First-principles data

AuS (C2/m) by r²SCAN+rVV10 → conventional cell volume (16 atoms) 338.6 Å³
Al2Co3B2 (Cmmm) by PBEsol → conventional cell volume 133.7 Å³, number of formula units Z 2